Simulation summary

crystal & symmetry & functional & reflectance (λ = 450 nm) [%] & reflectance (λ = 550 nm) [%] & reflectance (λ = 633 nm) [%] & reflectance (λ = 650 nm) [%] \\
\hline
PdPtBi4 & P21/c & r²SCAN+rVV10 & 67 & 66 & 66 & 66 \\
CaPtGe & Pnma & r2SCAN & 33 & 54 & 55 & 55 \\
ScZrIn & P63/mmc & r2SCAN & 44 & 46 & 47 & 48 \\
SrCu2Ga & P63/mmc & r2SCAN & 55 & 55 & 61 & 63 \\
MgAg6Au & P4/mmm & r2SCAN & 67 & 90 & 93 & 93 \\
Cu4Au3Al & P4/mmm & r2SCAN & 61 & 72 & 78 & 79 \\
BaTa2As2 & I4/mmm & r2SCAN & 38 & 33 & 39 & 39 \\
HfNi2Ir & P4/mmm & r2SCAN & 63 & 59 & 56 & 56 \\
Ba2PtS3 & Immm & r²SCAN+rVV10 & 18 & 22 & 27 & 28 \\
V6PdSn & Pm-3 & r2SCAN & 57 & 60 & 59 & 60 \\
ordered V2W0.5Mo2.5 & P4/mmm & r2SCAN & 56 & 59 & 60 & 60 \\
ordered Ba0.5Ca0.5Ag & P4/mmm & r2SCAN & 54 & 46 & 43 & 42 \\